Calculated properties

Free holes in rock-salt BaTe [Fm$\bar{3}$m] was studied in HSE06 + spin-orbit coupling, where its thermoelectric power at 600 K and a carrier density of 1e+18 cm⁻³ equals 574 uV/K, its thermoelectric power at 600 K and a carrier density of 1e+19 cm⁻³ equals 377 uV/K, its thermoelectric power at 600 K and a carrier density of 1e+20 cm⁻³ equals 193 uV/K and its thermoelectric power at 600 K and a carrier density of 1e+21 cm⁻³ equals 83 uV/K. Free holes in CaMg$_2$(SO$_4$)$_3$ [P6$_3$/m] was studied in r2SCAN + spin-orbit coupling (remark: The holes are so heavy that they may hop rather than move in bands, which the calculation assumes), where its thermoelectric power at 600 K and a carrier density of 1e+18 cm⁻³ equals 878 uV/K, its thermoelectric power at 600 K and a carrier density of 1e+19 cm⁻³ equals 679 uV/K, its thermoelectric power at 600 K and a carrier density of 1e+20 cm⁻³ equals 481 uV/K and its thermoelectric power at 600 K and a carrier density of 1e+21 cm⁻³ equals 283 uV/K.